Calculated properties

formula; functional; remark; theoretical optical band gap (Tauc) [eV]
amorphous Ge38In10Se52; r²SCAN with HSE06's shift; "a learned potential made the glass; this method failed a lab check: Tauc gap, between like materials"; 0.873